Computed values

| Compound | Space group | Case | Functional | Remark | Atomic volume [Å³/atom] |
|---|---|---|---|---|---|
| ZrNiCuAl | F-43m | - | DFT (r2SCAN) | - | 14.5 |
| MnCo | Pm-3m | (110) biaxial strain, ε = +1.2% | DFT (PBEsol) | - | 11.3 |
| C10H10Br2CdN2S2 | Fdd2 | - | r²SCAN+rVV10 | - | 13.3 |
| TlSbS3 | Cmc21 | - | HSE06+D3(BJ) | - | 23.0 |
| RbTiSeS2 | P-1 | - | r²SCAN+rVV10 | - | 26.5 |
| Sn2Ge3Se2Te3 | Imm2 | - | DFT (r2SCAN) | - | 28.3 |
| Pd3In4 | C2/m | - | PET-OMAD-S (machine-learned potential) | doubtful: it relaxed to a cell whose proportions differ from the given one's by over 8% | 20.5 |
| EuBiVO5 | P-1 | - | DFT (r2SCAN) | - | 15.4 |
| Rh2CoNiAl4 | R-3m | - | hybrid DFT (HSE06) | - | 12.4 |
| ordered LaAs0.5Sb0.375P0.125 | I4/mmm | ε_[001] = +4.5%, uniaxial | DFT (r2SCAN) | - | 32.6 |
| Tl2SrNb6Cl18 | R-3 | - | DFT (r2SCAN) | - | 24.7 |
| Ba2LaS3 | P-3m1 | - | r²SCAN+rVV10 | - | 29.6 |
| PbPaVO5 | C2/c | - | DFT (r2SCAN) | - | 16.2 |
| NbCr | Pm-3m | - | MACE-MPA-0 (machine-learned potential) | - | 15.1 |
| AuSiF6 | P-1 | - | DFT (r2SCAN) | - | 12.6 |
| Y2AuPd3 | P4mm | - | DFT (r2SCAN) | - | 19.5 |